First-principles data

Compound, Symmetry, Theory, Remark, Smallest HSE06 direct gap between the first and second conduction bands near the band edge [eV]
In3AlN4, Cm, HSE06, or more, 3